According to r2SCAN, In₄ZnAg₃Sr₂ (P4̄m2) has a spectral reflectance R(λ) at 450 nm of 50 %, a spectral reflectance R(λ) at 550 nm of 72 %, a spectral reflectance R(λ) at 633 nm of 70 % and a spectral reflectance R(λ) at 650 nm of 71 %.
According to r2SCAN, Sn₅Ba (Immm) has a spectral reflectance R(λ) at 450 nm of 71 %, a spectral reflectance R(λ) at 550 nm of 71 %, a spectral reflectance R(λ) at 633 nm of 71 % and a spectral reflectance R(λ) at 650 nm of 71 %.
At the r2SCAN level, RhRu₂HfB (P4/mmm) shows a spectral reflectance R(λ) at 450 nm of 50 %, a spectral reflectance R(λ) at 550 nm of 45 %, a spectral reflectance R(λ) at 633 nm of 45 % and a spectral reflectance R(λ) at 650 nm of 45 %.
According to r2SCAN, Al₈Au₃Ca₃ (C2/m) has a spectral reflectance R(λ) at 450 nm of 60 %, a spectral reflectance R(λ) at 550 nm of 59 %, a spectral reflectance R(λ) at 633 nm of 60 % and a spectral reflectance R(λ) at 650 nm of 60 %.
At the r2SCAN level, ZnAuRhHf (I4̄m2) shows a spectral reflectance R(λ) at 450 nm of 47 %, a spectral reflectance R(λ) at 550 nm of 56 %, a spectral reflectance R(λ) at 633 nm of 55 % and a spectral reflectance R(λ) at 650 nm of 55 %.
According to r2SCAN+rVV10, Ag₃BrCl₃ (P2₁/m) has a spectral reflectance R(λ) at 450 nm of 7 %, a spectral reflectance R(λ) at 550 nm of 4 %, a spectral reflectance R(λ) at 633 nm of 27 % and a spectral reflectance R(λ) at 650 nm of 32 %.
According to r2SCAN+rVV10, AlAg₂SrSe₄ (I222) has a spectral reflectance R(λ) at 450 nm of 24 %, a spectral reflectance R(λ) at 550 nm of 18 %, a spectral reflectance R(λ) at 633 nm of 16 % and a spectral reflectance R(λ) at 650 nm of 16 %.
According to r2SCAN, FeMn₂Si (I4/mmm) has a spectral reflectance R(λ) at 450 nm of 52 %, a spectral reflectance R(λ) at 550 nm of 51 %, a spectral reflectance R(λ) at 633 nm of 51 % and a spectral reflectance R(λ) at 650 nm of 50 %.
According to r2SCAN, In₄Pt₂YCa (Amm2) has a spectral reflectance R(λ) at 450 nm of 55 %, a spectral reflectance R(λ) at 550 nm of 53 %, a spectral reflectance R(λ) at 633 nm of 56 % and a spectral reflectance R(λ) at 650 nm of 55 %.
According to r2SCAN, ScB₂C (Pbam) has a spectral reflectance R(λ) at 450 nm of 30 %, a spectral reflectance R(λ) at 550 nm of 35 %, a spectral reflectance R(λ) at 633 nm of 40 % and a spectral reflectance R(λ) at 650 nm of 41 %.
According to r2SCAN, Pt₂EuH₆ (P4/mmm) has a spectral reflectance R(λ) at 450 nm of 60 %, a spectral reflectance R(λ) at 550 nm of 83 %, a spectral reflectance R(λ) at 633 nm of 86 % and a spectral reflectance R(λ) at 650 nm of 86 %.
According to r2SCAN, Ga₃Sr (P6₃/mmc) has a spectral reflectance R(λ) at 450 nm of 56 %, a spectral reflectance R(λ) at 550 nm of 63 %, a spectral reflectance R(λ) at 633 nm of 58 % and a spectral reflectance R(λ) at 650 nm of 57 %.